| crystal | functional | valence band step from Ge to CoAl₂O₄ [eV] | conduction band step from Ge to CoAl₂O₄ [eV] |
|---|---|---|---|
| CoAl₂O₄(110) (Fd3̄m) on Ge(110) (Fd3̄m), coincidence cell 2 | r2SCAN+rVV10 with HSE06 band edges | -2.77 | 1.65 |